Computed values

At the r2SCAN+rVV10 level, VSbF8 [C2/m] shows a unit cell volume (20 atoms) of 250.0 Å³ and a volume per atom of 12.50 Å³.
According to DFT-r2SCAN, Cd4S2SeTe [C2/m] has a volume of the conventional unit cell of 366.6 Å³, a number of formula units Z of 2 and a volume per atom of 22.91 Å³.
According to DFT-r2SCAN, Bi4MgPd3Sr2 [P-4m2] has a unit cell volume of 263.3 Å³ and a number of atoms in the cell of 10.
At the DFT-PBE level, Ga2Ru2NdB [P4/mmm] shows a volume of the conventional unit cell (6 atoms) of 98.16 Å³.
At the DFT-r2SCAN level, Zn2PdNiMn [P2/m] shows a cell volume of 131.6 Å³ and a number of atoms in the cell of 10.
At the DFT-r2SCAN level, Ag2GaBO4 [P42/mcm] shows a unit-cell volume of 191.7 Å³ and a number of atoms in the cell of 16.
According to r2SCAN+rVV10, bismuth sesquioxide [P-3m1] has a cell volume of 75.70 Å³ and a number of atoms in the cell of 5.
At the DFT-r2SCAN level, BaCuScS3 [Cmcm] shows a cell volume (Z = 4) of 513.4 Å³.
According to DFT-r2SCAN, Ta3BiS6 [P6_3/mcm] has a unit cell volume of 416.6 Å³ and a number of formula units Z of 2.
At the r2SCAN+rVV10 level, HgBi2Te4 [P-3m1] shows a unit-cell volume (Z = 2) of 477.4 Å³.
According to DFT-r2SCAN, AgCu2AsSe4 [P-42m] (remark: doubtful: it relaxed to a cell whose proportions differ from the given one's by over 8%) has a unit cell volume (Z = 1) of 173.5 Å³ and a volume per atom of 21.69 Å³.
At the DFT-HSE06 level, IrPt2Cu [Pmmm] shows a unit cell volume of 56.45 Å³ and a number of formula units Z of 1.